First-principles data

formula & space group & theory & result \\
\hline
Pt8MgLa3 & R3m, No. 160 & DFT-r2SCAN & interband ε2 at 3 eV 15; interband ε2 at 5 eV 8.9 \\
In5Au2Sr4 & P2/m, No. 10 & DFT-r2SCAN & interband ε2 at 3 eV 6.8; interband ε2 at 5 eV 4.1 \\
Y5NiS4 & C2/m & DFT-r2SCAN & interband ε2 at 0.5 eV 62; interband ε2 at 0.75 eV 38; interband ε2 at 1 eV 23; interband ε2 at 1.25 eV 16; interband ε2 at 1.5 eV 11; interband ε2 at 2 eV 7.5 \\
alpha-calcium digermanide & - & DFT-r2SCAN & interband ε2 at 0.5 eV 0.78; interband ε2 at 0.75 eV 1.3; interband ε2 at 1 eV 2.6; interband ε2 at 1.25 eV 4.6; interband ε2 at 1.5 eV 6.5; interband ε2 at 2 eV 12 \\